Calculated properties

| formula | space group | case | functional | result |
|---|---|---|---|---|
| CuHfLi2O4 | No. 119 | - | r²SCAN | energy above hull 62 meV/atom; cohesive energy 5.48 eV/atom; density 6.83 g/cm³; formation energy with spin-orbit coupling -2.385 eV/atom |
| Bi2NbNdO9Ti | No. 4 | - | r²SCAN | formation energy -2.65 eV/atom |
| AgBrCsF | No. 186 | - | r²SCAN+rVV10 | mean Bader charge (Cs) 0.87 e; mean Bader charge (Ag) 0.53 e; mean Bader charge (Br) -0.58 e; mean Bader charge (F) -0.83 e |
| BaCoO5Tm2 | No. 62 | - | r²SCAN+U | field gradient Vzz (Ba) 10.3 ×10²¹ V/m²; field gradient's asymmetry (Ba) 0.18; quadrupole coupling size (Ba) 58.8 MHz; highest NQR line (Ba) 29.5 MHz; field gradient Vzz (Co) 10.1 ×10²¹ V/m²; field gradient's asymmetry (Co) 0.51 |
| Ba3GeAs4 | Pnma | - | r²SCAN+rVV10 | nearest neighbours (Ge–As) 2.38 Å; nearest neighbours (As–As) 2.55 Å; nearest neighbours (Ba–As) 3.15 Å |
| ordered Ba1.5Ca0.5Ag | No. 12 | - | r²SCAN | formation energy -0.18 eV/atom |
| Br8InNa2Pu | No. 10 | - | HSE06 | calculated least direct gap 2.91 eV |
| Zr2GaN | P63/mmc | (10-11) surface | r²SCAN | work function 3.78 eV |
| (10-14)-oriented Ge2Nb2Ru3 surface | No. 160 | terminated by half a plane of Ru over NbGe, from the bulk band edges | r²SCAN | surface electron affinity 3.92 eV |
| Fm-3m K2PdCl6(100) on Pnma CaSc2O4(001) | - | - | r²SCAN+rVV10 | work of separation 0.34 J/m²; shortest distance across 2.59 Å; interface dipole -0.59 eV |
| C15H9NO3 | P21 | - | r²SCAN+rVV10 | distance to the next valence band 0.00 eV |
| AsBa2BiEu2O | No. 107 | - | r²SCAN+rVV10 | plasma frequency 0.57 eV; rms Fermi velocity 2.15 ×10⁵ m/s; resistivity times mean free path 431 ×10⁻¹⁶ Ω m²; lowest plasma frequency 0.41 eV; highest plasma frequency 0.63 eV; resistivity times mean free path along best axis 403 ×10⁻¹⁶ Ω m² |
| C15 GdIr2 | - | - | r²SCAN | plasma frequency 2.70 eV; rms Fermi velocity 3.54 ×10⁵ m/s; resistivity times mean free path 26.1 ×10⁻¹⁶ Ω m²; spin polarisation of current -34 % |
| AgNO3 | No. 161 | Na on the Ag site, in equilibrium with the competing phases the host would decompose into | r²SCAN with HSE06 band edges | formation energy with Fermi level at valence band top (charge 0) -0.01 eV |
| Co3Fe3Ni | No. 107 | - | HSE06 | density of states within about 0.2 eV of the Fermi level 0.465 states/eV per atom; spin polarisation near the Fermi level -60.24 %; largest spin moment on one atom 3.139 μB |
| Ag2Cs2F7K | No. 139 | - | r²SCAN | volume 18.5 Å³/atom |